{"formula": "SnTi3H", "sg": "Pm-3m, #221", "case": "neutral hydrogen vacancy defect, 35-site supercell", "xc": "optB88-vdW", "density of states within about 0.4 eV of the Fermi level [states/eV per atom]": 1.096}